First-principles data

Formula & Symmetry & Case & Method & Result \\
\hline
In4GaAsSb4 & I-4m2 & (100) surface, 9.0 Å film & GGA-PBEsol & surface electron affinity 4.04 eV \\
CoRu3 & P63/mmc & - & r²SCAN & mean Bader basin volume (Co) 10.1 Å³; mean Bader basin volume (Ru) 13.7 Å³ \\
LaIrIn4 & Cmcm & - & r²SCAN & absorption of a small sphere in water (400 to 700 nm) 16 μm²/μm³; absorption of a small sphere in water (700 to 1350 nm) 4.7 μm²/μm³ \\
Zr3C2O & C2/m & - & r²SCAN & elastic constant (C46) 14.0 GPa \\